{"compound": "BiPd6Mg5", "space_group": "No. 65", "method": "r2SCAN", "energy above the convex hull [meV atom⁻¹]": 29, "cohesive energy per atom [eV per atom]": 3.57, "DOS at EF [per eV per atom]": 0.35, "band-structure Sommerfeld coefficient γ_band [mJ/(mol K²)]": 10.0, "density [g/cm^3]": 8.08, "E_form (SOC) [eV per atom]": -0.599}
{"compound": "Ga2TiSc", "space_group": "No. 123", "method": "r2SCAN", "energy above the convex hull [meV atom⁻¹]": 55, "cohesive energy per atom [eV per atom]": 4.15, "DOS at EF [per eV per atom]": 0.66, "band-structure Sommerfeld coefficient γ_band [mJ/(mol K²)]": 6.20, "density [g/cm^3]": 5.71}
{"compound": "Sn2InSr8", "space_group": "No. 12", "method": "r2SCAN", "energy above the convex hull [meV atom⁻¹]": 60, "cohesive energy per atom [eV per atom]": 2.59, "DOS at EF [per eV per atom]": 0.37, "band-structure Sommerfeld coefficient γ_band [mJ/(mol K²)]": 9.6, "density [g/cm^3]": 3.84, "E_form (SOC) [eV per atom]": -0.477}
{"compound": "Ni3CoCa2", "space_group": "No. 12", "system": "uniaxial strain ε = +1.2% along [010]", "method": "PBEsol+DMFT", "coefficient of the T-linear term in the electronic heat capacity [mJ/(mol K²)]": 23.244}
{"compound": "GaLaOS2", "space_group": "No. 57", "method": "r2SCAN", "lattice vibrational entropy at 50 K [J/(mol K)]": 12.5, "lattice vibrational entropy at 100 K [J/(mol K)]": 42.0, "lattice vibrational entropy at 200 K [J/(mol K)]": 96.0, "lattice vibrational entropy at 298 K [J/(mol K)]": 136.5, "lattice vibrational entropy at 600 K [J/(mol K)]": 217.0, "lattice vibrational entropy at 1000 K [J/(mol K)]": 279.0}
{"compound": "PtP2", "space_group": "No. 58", "method": "r2SCAN", "lattice vibrational entropy at 50 K [J/(mol K)]": 3.3, "lattice vibrational entropy at 100 K [J/(mol K)]": 14.4, "lattice vibrational entropy at 200 K [J/(mol K)]": 40.8, "lattice vibrational entropy at 298 K [J/(mol K)]": 63.6, "lattice vibrational entropy at 600 K [J/(mol K)]": 110.7, "lattice vibrational entropy at 1000 K [J/(mol K)]": 147.6}
{"compound": "Ti10Si7", "space_group": "P-31m", "method": "r2SCAN", "energy above the convex hull [meV atom⁻¹]": 34, "cohesive energy per atom [eV per atom]": 5.45, "DOS at EF [per eV per atom]": 0.46, "band-structure Sommerfeld coefficient γ_band [mJ/(mol K²)]": 18.5, "density [g/cm^3]": 4.35}
{"compound": "Ir3Cr2Mg", "space_group": "No. 123", "method": "r2SCAN", "energy above the convex hull [meV atom⁻¹]": 33, "cohesive energy per atom [eV per atom]": 5.28, "DOS at EF [per eV per atom]": 0.68, "band-structure Sommerfeld coefficient γ_band [mJ/(mol K²)]": 9.60, "density [g/cm^3]": 13.86, "E_form (SOC) [eV per atom]": -0.265}
{"compound": "Ni2RhTa", "space_group": "No. 123", "method": "r2SCAN", "softest optical mode frequency at q = 0 (negative if unstable) [cm⁻¹]": 124.7, "average linear CTE at 300 K [ppm/K]": 8.251, "macroscopic Grüneisen parameter at 300 K": 2.068, "heat capacity at 300 K under constant pressure [J/(mol K)]": 95.76, "entropy at 298.15 K [J/(mol K)]": 124.28}
{"compound": "YNbN2", "space_group": "P63/mmc", "method": "r2SCAN", "CV at 50 K [J/(mol K)]": 6.4, "CV at 100 K [J/(mol K)]": 26.0, "CV at 200 K [J/(mol K)]": 57.6, "CV at 298 K [J/(mol K)]": 75.2, "CV at 600 K [J/(mol K)]": 92.4, "CV at 1000 K [J/(mol K)]": 96.8}
{"compound": "Ti5KS8", "space_group": "No. 12", "method": "r2SCAN", "energy above the convex hull [meV atom⁻¹]": 2, "cohesive energy per atom [eV per atom]": 5.08, "DOS at EF [per eV per atom]": 0.35, "band-structure Sommerfeld coefficient γ_band [mJ/(mol K²)]": 11.5, "density [g/cm^3]": 3.36}
{"compound": "YMg14Ga", "space_group": "Amm2", "method": "r2SCAN", "energy above the convex hull [meV atom⁻¹]": 70, "cohesive energy per atom [eV per atom]": 1.97, "DOS at EF [per eV per atom]": 0.40, "band-structure Sommerfeld coefficient γ_band [mJ/(mol K²)]": 14.9, "density [g/cm^3]": 2.28}